Computed values

compound & symmetry & method & result \\
\hline
B$_4$Mo & Immm, no. 71 & r2SCAN meta-GGA & volume of the conventional unit cell 84.91 Å³; number of formula units Z 2 \\
BSe & R$\bar{3}$m, no. 166 & r²SCAN+rVV10 & unit cell volume (hexagonal axes, 12 atoms) 194.9 Å³; volume per atom 16.24 Å³ \\
BiKPb$_2$S$_2$Se$_2$ & C2/m, no. 12 & r²SCAN+rVV10 & cell volume V 451.5 Å³; number of atoms in the cell 16 \\
BaYPdNiO5 & P4mm & r2SCAN meta-GGA & unit cell volume (Z = 1) 115.9 Å³ \\